Calculated properties

ZrSe2.25S0.75 (P21/m, #11), statistically disordered mixed crystal
functional: hybrid DFT (HSE06)
computed fundamental gap including spin–orbit effects: 1.27 eV
computed lowest direct bandgap: 1.52 eV
computed Eg bowing factor: 0.40 eV